Calculated properties

- orthorhombic CMo2 (Pnnm, #58): r²SCAN SC transition temperature (mu star = 0.10) 10 K, SC transition temperature (mu star = 0.16) 5.8 K